Computed values

compound  space group  method  result
Pt4Mg8B  Fd-3m  r2SCAN  energy above hull 0.0 meV/atom; cohesive energy 3.98 eV/atom; states at Fermi level 0.20 per eV per atom; unenhanced Sommerfeld coefficient 6.2 mJ/(mol K²); density 7.14 g/cm³; formation energy with spin-orbit coupling -0.682 eV/atom
PtNbTi2  Fm-3m  PBEsol+DMFT  electronic heat capacity coefficient γ 12.168 mJ/(mol K²)